Calculated properties

Within r²SCAN+U+rVV10, Cs3MnBr5 (space group I4/mcm) is found to have a vibrational entropy S_vib at T = 50 K of 127.8 J/(mol K), a vibrational entropy S_vib at T = 100 K of 249.3 J/(mol K), a vibrational entropy S_vib at T = 200 K of 392.4 J/(mol K), a vibrational entropy S_vib at T = 298 K of 479.7 J/(mol K), a vibrational entropy S_vib at T = 600 K of 635.4 J/(mol K) and a vibrational entropy S_vib at T = 1000 K of 749.7 J/(mol K).
Sr6SnO8 (space group Fm-3m) was studied in r2SCAN, where its vibrational entropy S_vib at T = 50 K equals 27 J/(mol K), its vibrational entropy S_vib at T = 100 K equals 102 J/(mol K), its vibrational entropy S_vib at T = 200 K equals 256 J/(mol K), its vibrational entropy S_vib at T = 298 K equals 378 J/(mol K), its vibrational entropy S_vib at T = 600 K equals 620 J/(mol K) and its vibrational entropy S_vib at T = 1000 K equals 806 J/(mol K).
Y₂Pd₉Zn (space group P4/mmm, no. 123) was studied in r2SCAN, where its distance to the convex hull equals 27 meV/atom, its E_coh equals 4.57 eV atom⁻¹, its DOS at the Fermi level equals 0.76 per eV per atom, its band value of the electronic specific heat coefficient equals 21.6 mJ/(mol K²) and its crystallographic density D_x equals 10.18 g cm⁻³.
Within r2SCAN, FrAm₂Ta₃O₁₀ (space group P4/mmm, no. 123) is found to have a distance to the convex hull of 0.0 meV/atom, a DOS at the Fermi level of 0.23 per eV per atom, a band value of the electronic specific heat coefficient of 8.5 mJ/(mol K²), a crystallographic density D_x of 9.67 g cm⁻³ and a formation energy per atom including spin-orbit coupling of -3.058 eV atom⁻¹.
Within r2SCAN, Ba₂Pd₆GeSb (space group C2/m, no. 12) is found to have a distance to the convex hull of 33 meV/atom, an E_coh of 4.19 eV atom⁻¹, a DOS at the Fermi level of 0.42 per eV per atom, a band value of the electronic specific heat coefficient of 9.9 mJ/(mol K²), a crystallographic density D_x of 8.00 g cm⁻³ and a formation energy per atom including spin-orbit coupling of -0.673 eV atom⁻¹.
PbB₄O₇ (space group Pmn2₁, no. 31) was studied in r2SCAN, where its vibrational entropy S_vib at T = 50 K equals 12 J/(mol K), its vibrational entropy S_vib at T = 100 K equals 34 J/(mol K), its vibrational entropy S_vib at T = 200 K equals 83 J/(mol K), its vibrational entropy S_vib at T = 298 K equals 134 J/(mol K), its vibrational entropy S_vib at T = 600 K equals 275 J/(mol K) and its vibrational entropy S_vib at T = 1000 K equals 408 J/(mol K). Experimentally, PbB4O7 (Pmn21) has a standard entropy of 167 J/(mol K) (298 K).
Within r2SCAN, Ir₃Pt (space group R-3m, no. 166) is found to have a distance to the convex hull of 35 meV/atom, an E_coh of 6.73 eV atom⁻¹, a DOS at the Fermi level of 1.04 per eV per atom, a band value of the electronic specific heat coefficient of 9.76 mJ/(mol K²), a crystallographic density D_x of 22.13 g cm⁻³ and a formation energy per atom including spin-orbit coupling of 0.037 eV atom⁻¹.
Within r²SCAN+rVV10, LaPdSb₃ (space group Pbcm, no. 57) is found to have a distance to the convex hull of 0.0 meV/atom, an E_coh of 4.24 eV atom⁻¹, a DOS at the Fermi level of 0.24 per eV per atom, a band value of the electronic specific heat coefficient of 2.80 mJ/(mol K²), a crystallographic density D_x of 7.79 g cm⁻³ and a formation energy per atom including spin-orbit coupling of -0.830 eV atom⁻¹.
LaYRu (space group P21/c) was studied in r2SCAN, where its distance to the convex hull equals 58 meV/atom, its E_coh equals 5.05 eV atom⁻¹, its DOS at the Fermi level equals 0.49 per eV per atom, its band value of the electronic specific heat coefficient equals 3.48 mJ/(mol K²) and its crystallographic density D_x equals 6.21 g cm⁻³.
Within PBEsol+DMFT, TiTa₃ (space group P4/nmm, no. 129) (cell parameters taken from TiV₃) is found to have a Sommerfeld coefficient γ of 12.716 mJ/(mol K²).
LuCoAl₂ (space group Cmcm, no. 63) was studied in PBEsol+DMFT, where its Sommerfeld coefficient γ equals 7.864 mJ/(mol K²).
Within r2SCAN, Ca₃Ir₄Ga₇ (space group C2/m, no. 12) is found to have a distance to the convex hull of 81 meV/atom, an E_coh of 4.50 eV atom⁻¹, a DOS at the Fermi level of 0.39 per eV per atom, a band value of the electronic specific heat coefficient of 13.0 mJ/(mol K²), a crystallographic density D_x of 8.94 g cm⁻³ and a formation energy per atom including spin-orbit coupling of -0.580 eV atom⁻¹.
Within PET-OMAD-S (machine-learned potential), AgAu₃In₈ (space group Pm-3m, no. 221) is found to have a mean linear expansion coefficient α at room temperature of 22.48 ×10⁻⁶ K⁻¹, a Grüneisen γ(300 K) of 2.486, a C_p(300 K) of 308.4 J/(mol K) and a third-law entropy at 298.15 K of 574.6 J/(mol K).
LaHfAu₂Ga₂ (space group P-6m2, no. 187) was studied in r2SCAN, where its distance to the convex hull equals 14 meV/atom, its E_coh equals 4.54 eV atom⁻¹, its DOS at the Fermi level equals 0.47 per eV per atom, its band value of the electronic specific heat coefficient equals 6.60 mJ/(mol K²), its crystallographic density D_x equals 11.24 g cm⁻³ and its formation energy per atom including spin-orbit coupling equals -0.763 eV atom⁻¹.
Within r²SCAN+rVV10, Cu₂Se (space group C2/m, no. 12) is found to have a distance to the convex hull of 52 meV/atom, an E_coh of 3.76 eV atom⁻¹, a DOS at the Fermi level of 0.14 per eV per atom, a band value of the electronic specific heat coefficient of 0.99 mJ/(mol K²) and a crystallographic density D_x of 7.01 g cm⁻³. In the lab, Cu2Se (phase not stated) shows a cohesive energy of 3.34 eV per atom (heats of formation) and a density of 6.84 g/cm³ (294 K).
Within r2SCAN, La₆Ag₂Au (space group P-3m1, no. 164) is found to have a distance to the convex hull of 65 meV/atom, an E_coh of 3.90 eV atom⁻¹, a DOS at the Fermi level of 0.92 per eV per atom, a band value of the electronic specific heat coefficient of 19.62 mJ/(mol K²), a crystallographic density D_x of 7.55 g cm⁻³ and a formation energy per atom including spin-orbit coupling of -0.269 eV atom⁻¹.